First-principles data

| compound | symmetry | system | theory | remark | result |
|---|---|---|---|---|---|
| ZnAs2O4 | P21/c | V_{Zn} defect | r2SCAN+rVV10 with HSE06 band edges | - | ZPL energy for electron capture by the -1 charge state 2.72 eV; lattice reorganization energy λ (e⁻ capture, initial q = -1) 0.88 eV; average phonon energy for electron capture in charge state -1 69 meV; lower-bound Huang-Rhys factor for capture of an electron by the defect with charge -1 12.9; classical barrier for nonradiative electron capture in the -1 charge state 0.96 eV; free-to-bound emission peak (radiative electron capture, initial q = -1) 1.84 eV |
| SnTe | Pnma | Sn_{Te} defect | r2SCAN+rVV10 with HSE06 band edges | - | 0–0 transition energy for hole capture starting from charge state -1 0.25 eV; reorganization energy for hole capture by the q = -1 defect 0.15 eV; average vibrational quantum for hole capture by a center of charge -1 9 meV; lower bound on the electron–phonon coupling strength (Huang–Rhys S) for hole capture at defect charge -1 17.8; classical hole capture barrier (q = -1) 0.01 eV |
| AgCuHgGeS4 | I-4 | vanadium atom occupying a Cu lattice site | r2SCAN with HSE06 band edges | further charges may be stable | 0–0 transition energy for hole capture starting from charge state +1 0.84 eV; reorganization energy for hole capture by the q = +1 defect 0.32 eV; average vibrational quantum for hole capture by a center of charge +1 27 meV; lower bound on the electron–phonon coupling strength (Huang–Rhys S) for hole capture at defect charge +1 12.0; classical hole capture barrier (q = +1) 0.21 eV; photoluminescence peak energy for radiative recombination of a valence-band hole with the defect in charge state +1 0.52 eV |
| tetragonal Ba2YTaO6 | - | Ta_{Y} defect | r2SCAN with HSE06 band edges | - | 0–0 transition energy for hole capture starting from charge state +1 4.62 eV; reorganization energy for hole capture by the q = +1 defect 1.13 eV; average vibrational quantum for hole capture by a center of charge +1 73 meV; lower bound on the electron–phonon coupling strength (Huang–Rhys S) for hole capture at defect charge +1 15.4; classical hole capture barrier (q = +1) 2.70 eV; photoluminescence peak energy for radiative recombination of a valence-band hole with the defect in charge state +1 3.49 eV |
| HgP2 | P43212 | V_{P} defect, site 8b at 0.02 0.02 0.63 | r2SCAN with HSE06 band edges | further charges may be stable | ZPL energy for electron capture by the 0 charge state 1.07 eV; lattice reorganization energy λ (e⁻ capture, initial q = 0) 0.22 eV; average phonon energy for electron capture in charge state 0 21 meV; lower-bound Huang-Rhys factor for capture of an electron by the defect with charge 0 10.7; classical barrier for nonradiative electron capture in the 0 charge state 0.81 eV; free-to-bound emission peak (radiative electron capture, initial q = 0) 0.85 eV |
| 3R-MoTe2 | - | V_{Te} defect, site 3a at 0 0 0.25 | r2SCAN+rVV10 with HSE06 band edges | further charges may be stable | 0–0 transition energy for hole capture starting from charge state -1 0.82 eV; reorganization energy for hole capture by the q = -1 defect 0.12 eV; average vibrational quantum for hole capture by a center of charge -1 17 meV; lower bound on the electron–phonon coupling strength (Huang–Rhys S) for hole capture at defect charge -1 7.4; classical hole capture barrier (q = -1) 0.97 eV; photoluminescence peak energy for radiative recombination of a valence-band hole with the defect in charge state -1 0.69 eV |
| Mg3Si6P8 | P4332 | Se_{P} defect, site 24e at 0.11 0.14 0.38 | r2SCAN with HSE06 band edges | - | 0–0 transition energy for hole capture starting from charge state -1 1.93 eV; reorganization energy for hole capture by the q = -1 defect 0.68 eV; average vibrational quantum for hole capture by a center of charge -1 23 meV; lower bound on the electron–phonon coupling strength (Huang–Rhys S) for hole capture at defect charge -1 29.5; classical hole capture barrier (q = -1) 0.58 eV; photoluminescence peak energy for radiative recombination of a valence-band hole with the defect in charge state -1 1.26 eV |
| BeGeP2 | I-42d | Co_{Ge} defect | r2SCAN with HSE06 band edges | - | ZPL energy for electron capture by the 0 charge state 0.96 eV; lattice reorganization energy λ (e⁻ capture, initial q = 0) 0.22 eV; average phonon energy for electron capture in charge state 0 39 meV; lower-bound Huang-Rhys factor for capture of an electron by the defect with charge 0 5.7; classical barrier for nonradiative electron capture in the 0 charge state 0.62 eV; free-to-bound emission peak (radiative electron capture, initial q = 0) 0.74 eV |
| 2H-SnS2 | P-3m1 | S_{i} defect | r2SCAN+rVV10 with HSE06 band edges | further charges may be stable | 0–0 transition energy for hole capture starting from charge state +1 1.34 eV; reorganization energy for hole capture by the q = +1 defect 1.14 eV; average vibrational quantum for hole capture by a center of charge +1 11 meV; lower bound on the electron–phonon coupling strength (Huang–Rhys S) for hole capture at defect charge +1 104.8; classical hole capture barrier (q = +1) 0.01 eV |
| zinc-blende ZnS | F-43m | C on S's site | HSE06 hybrid DFT | - | 0–0 transition energy for hole capture starting from charge state -2 2.03 eV; reorganization energy for hole capture by the q = -2 defect 0.49 eV; average vibrational quantum for hole capture by a center of charge -2 37 meV; lower bound on the electron–phonon coupling strength (Huang–Rhys S) for hole capture at defect charge -2 13.2; classical hole capture barrier (q = -2) 1.23 eV; photoluminescence peak energy for radiative recombination of a valence-band hole with the defect in charge state -2 1.55 eV |
| Na3BP2 | P21/c | Gd_{Na} defect, site 4e at 0.24 0.07 0.98 | r2SCAN with HSE06 band edges | - | ZPL energy for electron capture by the +2 charge state 1.40 eV; lattice reorganization energy λ (e⁻ capture, initial q = +2) 0.44 eV; average phonon energy for electron capture in charge state +2 33 meV; lower-bound Huang-Rhys factor for capture of an electron by the defect with charge +2 13.2; free-to-bound emission peak (radiative electron capture, initial q = +2) 0.96 eV |
| RbBS3 | P21/c | Rb vacancy | r2SCAN with HSE06 band edges | further charges may be stable | ZPL energy for electron capture by the 0 charge state 2.58 eV; lattice reorganization energy λ (e⁻ capture, initial q = 0) 0.68 eV; average phonon energy for electron capture in charge state 0 43 meV; lower-bound Huang-Rhys factor for capture of an electron by the defect with charge 0 15.7; classical barrier for nonradiative electron capture in the 0 charge state 1.34 eV; free-to-bound emission peak (radiative electron capture, initial q = 0) 1.91 eV |
| GeSiS3 | P21/c | S vacancy, site 4e at 0.51 0.74 0.8 | r2SCAN+rVV10 with HSE06 band edges | further charges may be stable | 0–0 transition energy for hole capture starting from charge state -2 2.12 eV; reorganization energy for hole capture by the q = -2 defect 0.70 eV; average vibrational quantum for hole capture by a center of charge -2 27 meV; classical hole capture barrier (q = -2) 0.72 eV; photoluminescence peak energy for radiative recombination of a valence-band hole with the defect in charge state -2 1.42 eV; full width at half maximum of the emission band at 300 K for hole capture at charge -2 0.47 eV |
| La2CuGaSe5 | Cmc21 | Cu on Ga's site | r2SCAN+rVV10 with HSE06 band edges | further charges may be stable | ZPL energy for electron capture by the -1 charge state 0.65 eV |
| Ti2O(PO4)2 | P-1 | Al_{Ti} defect, site 2i at 0.14 0.38 0.31 | r2SCAN with HSE06 band edges | further charges may be stable | ZPL energy for electron capture by the 0 charge state 3.25 eV; lattice reorganization energy λ (e⁻ capture, initial q = 0) 1.82 eV; average phonon energy for electron capture in charge state 0 69 meV; lower-bound Huang-Rhys factor for capture of an electron by the defect with charge 0 26.3; classical barrier for nonradiative electron capture in the 0 charge state 0.28 eV; free-to-bound emission peak (radiative electron capture, initial q = 0) 1.43 eV |
| Y3AlO6 | Cmc21 | Mg on Y's site, site 8b at 0.19 0.39 0.04 | r2SCAN with HSE06 band edges | - | ZPL energy for electron capture by the 0 charge state 4.63 eV; lattice reorganization energy λ (e⁻ capture, initial q = 0) 1.45 eV; average phonon energy for electron capture in charge state 0 59 meV; lower-bound Huang-Rhys factor for capture of an electron by the defect with charge 0 24.8; classical barrier for nonradiative electron capture in the 0 charge state 1.74 eV; free-to-bound emission peak (radiative electron capture, initial q = 0) 3.18 eV |
| B4 MgSe | - | F_{Se} defect | r2SCAN+rVV10 with HSE06 band edges | - | 0–0 transition energy for hole capture starting from charge state 0 2.86 eV; reorganization energy for hole capture by the q = 0 defect 0.91 eV; average vibrational quantum for hole capture by a center of charge 0 29 meV; lower bound on the electron–phonon coupling strength (Huang–Rhys S) for hole capture at defect charge 0 31.1; classical hole capture barrier (q = 0) 1.05 eV; photoluminescence peak energy for radiative recombination of a valence-band hole with the defect in charge state 0 1.95 eV |
| La2MgNiO6 | R-3 | Al_{Mg} defect | r2SCAN with HSE06 band edges | further charges may be stable | 0–0 transition energy for hole capture starting from charge state 0 2.08 eV; reorganization energy for hole capture by the q = 0 defect 0.57 eV; average vibrational quantum for hole capture by a center of charge 0 60 meV; lower bound on the electron–phonon coupling strength (Huang–Rhys S) for hole capture at defect charge 0 9.5; classical hole capture barrier (q = 0) 0.99 eV; photoluminescence peak energy for radiative recombination of a valence-band hole with the defect in charge state 0 1.51 eV |
| Sr2Al6O11 | Pnnm | V_{O} defect, site 8h at 0.15 0.95 0.16 | r2SCAN with HSE06 band edges | further charges may be stable | 0–0 transition energy for hole capture starting from charge state +1 3.14 eV; reorganization energy for hole capture by the q = +1 defect 1.74 eV; average vibrational quantum for hole capture by a center of charge +1 57 meV; classical hole capture barrier (q = +1) 0.28 eV; photoluminescence peak energy for radiative recombination of a valence-band hole with the defect in charge state +1 1.41 eV; full width at half maximum of the emission band at 300 K for hole capture at charge +1 0.83 eV |
| Sr3CaHf4O12 | Pm | V_{Sr} defect, site 1b at 0.5 0.5 0.44 | r2SCAN with HSE06 band edges | - | ZPL energy for electron capture by the -1 charge state 4.72 eV; lattice reorganization energy λ (e⁻ capture, initial q = -1) 1.22 eV; average phonon energy for electron capture in charge state -1 50 meV; lower-bound Huang-Rhys factor for capture of an electron by the defect with charge -1 24.3; classical barrier for nonradiative electron capture in the -1 charge state 2.50 eV; free-to-bound emission peak (radiative electron capture, initial q = -1) 3.50 eV |
| AgMgAsO4 | I-4 | V_{O} defect | r2SCAN with HSE06 band edges | further charges may be stable | ZPL energy for electron capture by the +1 charge state 2.53 eV; lattice reorganization energy λ (e⁻ capture, initial q = +1) 0.57 eV; average phonon energy for electron capture in charge state +1 51 meV; lower-bound Huang-Rhys factor for capture of an electron by the defect with charge +1 11.3; classical barrier for nonradiative electron capture in the +1 charge state 1.68 eV; free-to-bound emission peak (radiative electron capture, initial q = +1) 1.96 eV |
| ZnInGaO4 | R3m | Bi_{Zn} defect | r2SCAN with HSE06 band edges | further charges may be stable | ZPL energy for electron capture by the +2 charge state 1.87 eV; lattice reorganization energy λ (e⁻ capture, initial q = +2) 0.69 eV; average phonon energy for electron capture in charge state +2 65 meV; lower-bound Huang-Rhys factor for capture of an electron by the defect with charge +2 10.6; classical barrier for nonradiative electron capture in the +2 charge state 0.50 eV; free-to-bound emission peak (radiative electron capture, initial q = +2) 1.18 eV |
| K2ZrSi3O9 | P63/m | N_{O} defect, site 6h at 0.48 0.39 0.25 | r2SCAN with HSE06 band edges | further charges may be stable | ZPL energy for electron capture by the 0 charge state 3.93 eV; lattice reorganization energy λ (e⁻ capture, initial q = 0) 1.39 eV; average phonon energy for electron capture in charge state 0 89 meV; lower-bound Huang-Rhys factor for capture of an electron by the defect with charge 0 15.7; classical barrier for nonradiative electron capture in the 0 charge state 1.15 eV; free-to-bound emission peak (radiative electron capture, initial q = 0) 2.53 eV |
| orthorhombic YF3 | Pnma | interstitial F | HSE06 hybrid DFT | - | ZPL energy for electron capture by the 0 charge state 7.51 eV; lattice reorganization energy λ (e⁻ capture, initial q = 0) 2.77 eV; free-to-bound emission peak (radiative electron capture, initial q = 0) 4.73 eV; 300 K emission peak width (FWHM) for capture of a CBM electron by the 0 charge state 1.08 eV |